Formula & Symmetry & Method & States at the Fermi level [per eV per atom] \\
\hline
Magnéli phase V5O9 & P-1 & r2SCAN+U & 0.12 \\
B2 ScZn & Pm-3m & DFT-r2SCAN & 0.75 \\
Ba2Pt4Ga3Al intermetallic & P-4m2 & DFT-r2SCAN & 0.49 \\
Mn2TaSe6 (manganese tantalum selenide) & C2/m & r2SCAN+rVV10 & 0.32 \\